r2SCAN+rVV10 run on Sn6Br5Cl7 in Amm2, #38, tin-119 Mössbauer spectra finished: site-averaged isomer shift δ_IS (CaSnO3 or SnO2 reference) = 4.21 mm/s